MgCuBaF$_{7}$ in No. 14 by r²SCAN -> isochoric heat capacity C$_{V}$ at T = 50 K 37 J/(mol K), isochoric heat capacity C$_{V}$ at T = 100 K 98 J/(mol K), isochoric heat capacity C$_{V}$ at T = 200 K 176 J/(mol K), isochoric heat capacity C$_{V}$ at T = 298 K 210 J/(mol K), isochoric heat capacity C$_{V}$ at T = 600 K 238 J/(mol K), isochoric heat capacity C$_{V}$ at T = 1000 K 245 J/(mol K)
MnZn$_{4}$Se$_{5}$ in No. 160 by r²SCAN -> isochoric heat capacity C$_{V}$ at T = 50 K 84 J/(mol K), isochoric heat capacity C$_{V}$ at T = 100 K 166 J/(mol K), isochoric heat capacity C$_{V}$ at T = 200 K 222 J/(mol K), isochoric heat capacity C$_{V}$ at T = 298 K 237 J/(mol K), isochoric heat capacity C$_{V}$ at T = 600 K 246 J/(mol K), isochoric heat capacity C$_{V}$ at T = 1000 K 248 J/(mol K)
pyrochlore Zr$_{2}$Y$_{2}$O$_{7}$ by r²SCAN -> isochoric heat capacity C$_{V}$ at T = 50 K 41 J/(mol K), isochoric heat capacity C$_{V}$ at T = 100 K 99 J/(mol K), isochoric heat capacity C$_{V}$ at T = 200 K 178 J/(mol K), isochoric heat capacity C$_{V}$ at T = 298 K 218 J/(mol K), isochoric heat capacity C$_{V}$ at T = 600 K 257 J/(mol K), isochoric heat capacity C$_{V}$ at T = 1000 K 267 J/(mol K) [observed: Zr2Y2O7 (Fm-3m): heat capacity = 215.03 J/(mol K) (298 K)]
SrHfO3 in Pnma by r²SCAN -> isochoric heat capacity C$_{V}$ at T = 50 K 21.5 J/(mol K), isochoric heat capacity C$_{V}$ at T = 100 K 52.0 J/(mol K), isochoric heat capacity C$_{V}$ at T = 200 K 86.0 J/(mol K), isochoric heat capacity C$_{V}$ at T = 298 K 102.0 J/(mol K), isochoric heat capacity C$_{V}$ at T = 600 K 118.0 J/(mol K), isochoric heat capacity C$_{V}$ at T = 1000 K 122.0 J/(mol K) [observed: heat capacity = 103.9 J/(mol K) (300 K)]